First-principles data

compound & space group & functional & result \\
\hline
LuVCo4 & F-43m & PBEsol+DMFT & electronic specific heat coefficient 33.678 mJ/(mol K²) \\
SrGeS$_2$ & Pm, no. 6 & r2SCAN & isochoric heat capacity C$_V$ at T = 50 K 30.4 J/(mol K); isochoric heat capacity C$_V$ at T = 100 K 62.8 J/(mol K); isochoric heat capacity C$_V$ at T = 200 K 86.8 J/(mol K); isochoric heat capacity C$_V$ at T = 298 K 93.2 J/(mol K); isochoric heat capacity C$_V$ at T = 600 K 98.0 J/(mol K); isochoric heat capacity C$_V$ at T = 1000 K 99.2 J/(mol K) \\